We ran BLYP on alpha-Ga$_2$O$_3$ (space group R$\bar{3}$c) and found that its volume of the unit cell (hexagonal axes, Z = 6) is 316.6 Å³. We ran r2SCAN-L on pyrite FeS2 (space group Pa-3) and found that its unit-cell volume (Z = 4) is 160.1 Å³. When TiTaC2 (space group P4/mmm) is calculated with PET-OMAD-S (machine-learned potential), the unit-cell volume (4 atoms) is 41.75 Å³. When CsNiWBr$_6$ (space group F$\bar{4}$3m) is calculated with r2SCAN+rVV10, the unit cell volume (36 atoms) is 1104 Å³.